First-principles data

tetragonal Ba8As5Cl (space group #82) | r2SCAN+rVV10 shifted to the HSE06 gap | real part of the refractive index at 589 nm with the electric field perpendicular to c: 3.66 | n (E ∥ c, λ = 589 nm): 3.68
Li2MgTiO4 (space group I-4m2) | r2SCAN shifted to the HSE06 gap | real part of the refractive index at 589 nm with the electric field perpendicular to c: 2.04 | n (E ∥ c, λ = 589 nm): 2.16
BaMgB2O5 (space group P21/c) | r2SCAN shifted to the HSE06 gap | RI at 589 nm (almost normal to the bc plane): 1.64 | index of refraction for b-polarized light (589 nm): 1.70 | n(589 nm) at 4° from c: 1.70
triclinic C22H13IO2 (space group #2) | r2SCAN+rVV10 shifted to the HSE06 gap | refractive index at 589 nm for light polarized at 14° to b: 1.81 | n(589 nm) at 16° from the a axis: 1.91 | n(589 nm) at 7° from c: 2.07
orthorhombic K2NpF6 (space group #71) | r2SCAN shifted to the HSE06 gap | refractive index at 589 nm for light polarized along a: 1.47 | index of refraction for b-polarized light (589 nm): 1.48 | n (E ∥ c, λ = 589 nm): 1.50
monoclinic Ba2Cm(BO3)2Cl (space group #11) | r2SCAN shifted to the HSE06 gap | n(589 nm) at 37° from c: 1.74 | index of refraction for b-polarized light (589 nm): 1.79 | n(589 nm) at 32° from the a axis: 1.80
Gd2ZnTiO6 (space group P21/c) | r2SCAN shifted to the HSE06 gap | n(589 nm) at 16° from c: 2.17 | n(589 nm) at 18° from the a axis: 2.21 | index of refraction for b-polarized light (589 nm): 2.22
triclinic C8H6O2N2S4 (space group #2) | r2SCAN+rVV10 shifted to the HSE06 gap | n(589 nm) at 34° from the a axis: 1.70 | refractive index at 589 nm for light polarized at 33° to b: 2.06 | n(589 nm) at 27° from c: 3.96
rhombohedral lutetium iodide (space group #148) | r2SCAN+rVV10 shifted to the HSE06 gap | real part of the refractive index at 589 nm with the electric field perpendicular to c: 2.21 | n (E ∥ c, λ = 589 nm): 2.17
triclinic C6H12MnN8O4 (space group #2) | r2SCAN+rVV10 shifted to the HSE06 gap | RI at 589 nm (almost normal to the bc plane): 1.69 | refractive index at 589 nm for light polarized at 24° to b: 2.06 | n(589 nm) at 51° from c: 3.05
monoclinic RbKGeSeS2 (space group #12) | r2SCAN+rVV10 shifted to the HSE06 gap | index of refraction for b-polarized light (589 nm): 1.97 | n(589 nm) for E ⊥ bc: 2.09 | n (E ∥ c, λ = 589 nm): 2.17
MnSnGeCl6 (space group P-31c) | r2SCAN+U+rVV10 shifted to the HSE06 gap | real part of the refractive index at 589 nm with the electric field perpendicular to c: 2.24 | n (E ∥ c, λ = 589 nm): 2.23